Simulation summary

ScBiO3 (Cc) by r2SCAN => orientationally averaged electronic relative permittivity ε_r,∞ 5.266, static refractive index n(0) averaged over directions 2.295
orthorhombic YF3 (Pnma), native Y interstitial (Y_{i}) by HSE06 => emission linewidth at room temperature for hole capture by the +2 charge state 0.81 eV
PbCo2F8 (I-42m) by r2SCAN+U => net magnetic moment μ 0.00 Bohr magnetons per atom
TbNiC2 (Amm2) by r2SCAN => temperature coefficient of resistivity at room temperature 0.40 % per K, specific electrical resistance at 77 K 9.0 uOhm cm, lowest 8 nm nanowire resistivity among the three axes at room temperature 47 uOhm cm, current-weighted MFP at room temperature 4.2 nm, Drude relaxation time at room temperature 7.2 fs, Wiedemann–Franz electronic thermal conductivity at room temperature 11 W m⁻¹ K⁻¹
BaCaZnSb2 (Cmc21) by HSE06 + SOC => intrinsic σ/τ along c at room temperature 0.0012 ×10¹⁸ per Ω m s, intrinsic σ/τ along c at 600 K 0.095 ×10¹⁸ per Ω m s, intrinsic σ/τ along c at 900 K 0.51 ×10¹⁸ per Ω m s
ScCrS3 (R-3), (0001) surface, outermost layer Sc, subsurface 3 S by r2SCAN => local moment on the chromium atoms nearest the surface 2.70 Bohr magnetons
Ge2Sb4STe7 (Cm) by r2SCAN+rVV10 => computed E_LUMO − E_HOMO 0.000 eV
YScZn4 (C2/m) by r2SCAN => wavenumber of the lowest-lying optical phonon at the Brillouin zone centre (negative if imaginary) 59.03 1/cm
Pm-3m FeCo(110)/P-3m1 Nd2O3(01-11) by r2SCAN+rVV10 => shortest nearest-neighbor distance across the interface 1.90 Å, interfacial dipole 1.90 eV
KSbO3-type La3Ir3O11, neutral Ir vacancy (V_{Ir}), Ir-rich by r2SCAN => formation energy before geometry optimization 6.00 eV
wurtzite AlN, N-Sc pair (N_{i}–Sc_{Al}) by PBE0 => E_b (Sc_{Al}^0 + N_{i}^+2 → (Sc_{Al}-N_{i})^+2, positive = bound) 0.14 eV, E_b (Sc_{Al}^0 + N_{i}^+1 → (Sc_{Al}-N_{i})^+1, positive = bound) 0.10 eV, E_b (Sc_{Al}^0 + N_{i}^0 → (Sc_{Al}-N_{i})^0, positive = bound) 0.57 eV, E_b (Sc_{Al}^0 + N_{i}^-1 → (Sc_{Al}-N_{i})^-1, positive = bound) 0.69 eV, E_b (Sc_{Al}^0 + N_{i}^-3 → (Sc_{Al}-N_{i})^-3, positive = bound) 0.87 eV
CaRuO3 (I4/mcm) by r2SCAN => Curie transition temperature 546 K, mean-field estimate of the ordering temperature 799 K, Weiss constant θ 799 K, magnon energy bandwidth 452 meV [experiment: CaRuO3 (perovskite, Pnma): Curie-Weiss temperature -138 K]
La3PdGa5O14 (P321) by r2SCAN => Kurtz–Perry effective second-harmonic generation coefficient d_KP 2.53 pm/V, max. d_SHG (all polarizations parallel) 3.66 pm/V, Miller coefficient 0.074 pm/V
ScPd4In (C2/m) by r2SCAN => zz component of the Sc electric-field-gradient tensor in its principal axis system 1.48 ×10²¹ V/m², (V_xx − V_yy)/V_zz at the Sc site 0.29, Sc quadrupolar coupling magnitude 7.87 MHz, highest ν_NQR(Sc) 1.67 MHz, zz component of the In electric-field-gradient tensor in its principal axis system 1.97 ×10²¹ V/m², (V_xx − V_yy)/V_zz at the In site 0.05
BaP (Pbca) by r2SCAN+rVV10 => density of states effective mass for electrons 1.1 m₀, effective density of states in the conduction band at room temperature 3e+19 cm^-3, gap to the next-higher conduction band 0.00 eV, effective hole mass 1.1 m₀, m*_DOS,h 1.1 m₀, N_V (300 K) 3e+19 cm^-3
TlNiO3 (Pnma) by HSE06 => computed band gap in one spin channel 2.26 eV